First-principles data

Calculations on Y2RuB6 [#55] with r²SCAN yield a C44 of 185 GPa, a C55 of 191 GPa and a C66 of 210 GPa.

With HSE06 with spin–orbit coupling, we obtain for holes in Ba2SeS [#166] a thermopower S with 1e+18 carriers/cm³ at 900 K of 754 μV K⁻¹, a thermopower S with 1e+19 carriers/cm³ at 900 K of 556 μV K⁻¹, a thermopower S with 1e+20 carriers/cm³ at 900 K of 361 μV K⁻¹ and a thermopower S with 1e+21 carriers/cm³ at 900 K of 184 μV K⁻¹.

With r2SCAN with spin–orbit coupling, we obtain for conduction-band electrons in KC3O4N3 [#12] (remark: The undoped crystal's own electrons and holes change the coefficient by 10 μV/K or more up to 10¹⁸ per cm³ at 900 K, and the second set's often at heavier doping and lower temperature too. Those values hang on the gap, and on giving electrons and holes the same relaxation time. r2SCAN usually makes a gap too narrow. HSE06 gives these bands a gap of 1.61 eV) a thermopower S with 1e+18 carriers/cm³ at 300 K of -588 μV K⁻¹, a thermopower S with 1e+19 carriers/cm³ at 300 K of -390 μV K⁻¹, a thermopower S with 1e+20 carriers/cm³ at 300 K of -203 μV K⁻¹ and a thermopower S with 1e+21 carriers/cm³ at 300 K of -67 μV K⁻¹.

Calculations on LaLuSe3 [#62] with GGA-PBEsol yield a calculated smallest direct gap of 1.651 eV.

With strained cells' levels (r2SCAN, without spin-orbit coupling), we obtain for Ag2ZnIn2S5 [C2221] (temperature: 900, bands: hse06, carriers: holes, doping: 19) a valence-band deformation potential of 2.3 eV.

With r2SCAN+rVV10, we obtain for Hg2SbF5 [#1] a convex hull distance ΔE_hull of 42 meV atom⁻¹, an atomization energy per atom of 3.00 eV/atom, a density of 7.51 g/cc and a formation energy E_f calculated with spin–orbit coupling (SOC) of -1.901 eV/atom.

Calculations on LiAg2Cl3 [Cmmm] with GGA-PBEsol (remark: doubtful: it relaxed to a cell whose proportions differ from the given one's by over 8%) yield a K_0 of 50 GPa.

With r2SCAN+rVV10, we obtain for BiScTe3 [#160] a shear modulus of elasticity of 20.4 GPa, a Young's modulus of 50.2 GPa, a lateral contraction ratio ν of 0.23, a density of 6.55 g/cc, a hydrostatic bulk modulus of 30.4 GPa and an elastic anisotropy index Aᵁ of 0.78.

With HSE, we obtain for C21H14BrClN2 [#2] a calculated E_g of 4.02 eV.

With r2SCAN+rVV10, we obtain for C26H26Br2N4O2 [#2] an electron effective mass along a of 0.83 m0 and a conduction-band effective mass at 5° to the b direction of 15 m0.

With LDA, we obtain for CuAgCd10 [#123] (superlattice period 1 + 1) a density of states within about 0.4 eV of the Fermi energy of 0.363 states/eV per atom.

Calculations on Sr3CaRhO6 [#167] with r²SCAN yield a shear modulus of elasticity of 62.1 GPa, a Young's modulus of 157 GPa, a lateral contraction ratio ν of 0.27, a density of 5.35 g/cc, a hydrostatic bulk modulus of 112 GPa and an elastic anisotropy index Aᵁ of 0.17.

Calculations on 4H-SiC with a Ta0.8Zr0.2O2.4 overlayer with r2SCAN with hybrid band edges (remark: a learned potential made the glass; this method failed a lab check: barrier for electrons) yield a ΔE_c (Ta0.8Zr0.2O2.4 minus 4H-SiC) of 0.389 eV.

Calculations on BaIrCu2 [#160] with r²SCAN yield an ε_2 at 0.5 eV excluding the intraband (Drude) term of 21, an ε_2 at 0.75 eV excluding the intraband (Drude) term of 23, an ε_2 at 1 eV excluding the intraband (Drude) term of 21, an ε_2 at 1.25 eV excluding the intraband (Drude) term of 15, an ε_2 at 1.5 eV excluding the intraband (Drude) term of 15 and an ε_2 at 2 eV excluding the intraband (Drude) term of 14.

Calculations on V2O3F [Cmcm] with r2SCAN+U yield a convex hull distance ΔE_hull of 0.0 meV atom⁻¹ and a density of 4.32 g/cc. Experimentally, V2O3F (rutile, P42/mnm) has a density of 4.57 g/cm³ (X-ray density, X-ray cell).

With r²SCAN, we obtain for GdPdSb [#186] a magnitude of the Pd quadrupole coupling constant of 4.77 MHz, a frequency of the uppermost Pd NQR line of 1.41 MHz, a V_zz at the Sb nucleus of 6.09 ×10²¹ V/m², an antimony electric field gradient (EFG) asymmetry parameter of 0.02, a magnitude of the Sb quadrupole coupling constant of 80.0 MHz and a frequency of the uppermost Sb NQR line of 24.0 MHz.

With r2SCAN+U, we obtain for ZnV3O8 [P21/m] a Zn 3d PDOS per atom integrated over occupied states of 9.9, a DOS-weighted average of E − E_VBM over occupied Zn 3d states of -6.00 eV, a V 3d PDOS per atom integrated over occupied states of 2.9, a DOS-weighted average of E − E_VBM over occupied V 3d states of -4.75 eV, an O 2p PDOS per atom integrated over occupied states of 4.8 and a DOS-weighted average of E − E_VBM over occupied O 2p states of -4.21 eV.

With PET-MAD-S 1.6 (machine-learned potential), we obtain for a neutral Bi vacancy in Ti6PdBi [Pm-3] (32-atom cell, from the pure elements) a formation energy of 3.45 eV.

Calculations on MgFe4Sn6 [I-42m] with r²SCAN yield a shear modulus of elasticity of 41.1 GPa, a Young's modulus of 104 GPa, a lateral contraction ratio ν of 0.26, a density of 7.31 g/cc, a hydrostatic bulk modulus of 72.2 GPa and an elastic anisotropy index Aᵁ of 0.19.

With r2SCAN shifted to the HSE06 gap with spin–orbit coupling, we obtain for Ba4PbSe5 [#79] an absorption threshold for vertical transitions at α = 1 μm⁻¹ of 2.83 eV, a calculated blueshift of the absorption onset from the bandgap of 0.14 eV, an absorption threshold for vertical transitions at α = 10 μm⁻¹ of 2.83 eV, an α_direct at λ = 589 nm of 0.00 per μm and a photovoltaic efficiency limit of a 0.5 μm film from direct optical transitions of 6.3 %.

Calculations on TaMnPd6 [#187] with PET-OMat-S (machine-learned potential) yield an elastic stiffness c44 of 54.25 GPa, a VRH Poisson's ratio of 0.279, a polycrystalline longitudinal sound velocity of 4.415 km s⁻¹, a shear sound speed (polycrystalline) of 2.443 km s⁻¹ and a Debye temperature from elastic constants of 327.1 K.

With GGA-PBEsol, we obtain for VMoP2 [Imm2] a softest optical mode frequency at q = 0 (negative if unstable) of 200.4 1/cm, an electron-phonon interaction constant lambda of 0.343 and an electronic mean free path at T = 300 K of 6.503 nm.

With r2SCAN+rVV10, we obtain for Ca3Pb4Se7 [#146] a net spin moment of 0.00 μB/atom.

With r2SCAN+rVV10 shifted to the HSE06 gap, we obtain for K3AuBr2 [#139] an index of refraction at 589 nm for light polarized perpendicular to the c-axis of 1.92 and a c-axis refractive index at 589 nm of 1.87.

Calculations on MnPt6Ag [P4/mmm] with r²SCAN yield a product of resistivity and electron mean free path along the least favourable axis of 11.6 ×10⁻¹⁶ Ω m².

With HSE, we obtain for the (100) surface of Be2SnGeP4 [I-4] (13.2 Å film) (remark: doubtful: the cells may differ in a second way, such as a distortion that only some of them made, so their differences needn't come from the stated change) a surface ionization energy of 5.33 eV.

Calculations on Ni2MnTi3(PO4)6 [#146] with r2SCAN+U yield a B/G ratio of 2.28, a longitudinal sound velocity of 7.91 km s⁻¹, a v_t of 4.16 km s⁻¹, a Debye-averaged speed of sound of 4.65 km s⁻¹, a T_Debye of 604 K and a κ_L,min of 1.7 W/(m K).

Calculations on Fr2Ga2Bi2O [#12] with r2SCANh yield a calculated E_g of 0.68 eV.

With r²SCAN, we obtain for the (2 1 1) facet of Sr4MgFe3O12 [#229] (terminated by half a plane of O over O) a work function of 5.46 eV.

With r2SCAN+rVV10, we obtain for GeSi2H [P-3m1] an effective mass of electrons in the (001) plane of 0.23 m0 and a m_e*[001] of 1.3 m0.

With r2SCAN with spin–orbit coupling, we obtain for holes in Cu2HgSiTe2S2 [#5] (remark: The undoped crystal's own electrons and holes change the coefficient by 10 μV/K or more up to 10¹⁸ per cm³ at 600 K and up to 10¹⁹ at 900 K, and the second set's often at heavier doping and lower temperature too. Those values, of which some even have their sign reversed, hang on the gap, and on giving electrons and holes the same relaxation time. r2SCAN usually makes a gap too narrow. HSE06 gives these bands a gap of 0.96 eV) a thermopower S with 1e+18 carriers/cm³ at 300 K of 393 μV K⁻¹, a thermopower S with 1e+19 carriers/cm³ at 300 K of 211 μV K⁻¹, a thermopower S with 1e+20 carriers/cm³ at 300 K of 96 μV K⁻¹ and a thermopower S with 1e+21 carriers/cm³ at 300 K of 72 μV K⁻¹.

With r2SCAN+rVV10 with HSE06 band edges, we obtain for AgAlS2(101) [I-42d]/MgF2(110) [P42/mnm] a barrier height for holes going from AgAlS2 to MgF2 of 5.15 eV and a barrier height for electrons going from MgF2 to AgAlS2 of -1.28 eV.